Simulation summary

Calculations on Sr2CaO3 (Fddd, #70) with r2SCAN yield a root-mean-square displacement of Sr along one axis at 298 K of 0.074 Å, a root-mean-square displacement of Ca along one axis at 298 K of 0.079 Å and a root-mean-square displacement of O along one axis at 298 K of 0.085 Å.